{"compound": "Zn₄Pt₄La₃", "space_group": "No. 71", "method": "r2SCAN meta-GGA", "vibrational entropy S_vib at T = 50 K [J/(mol K)]": 86, "vibrational entropy S_vib at T = 100 K [J/(mol K)]": 213, "vibrational entropy S_vib at T = 200 K [J/(mol K)]": 383, "vibrational entropy S_vib at T = 298 K [J/(mol K)]": 488, "vibrational entropy S_vib at T = 600 K [J/(mol K)]": 678, "vibrational entropy S_vib at T = 1000 K [J/(mol K)]": 817}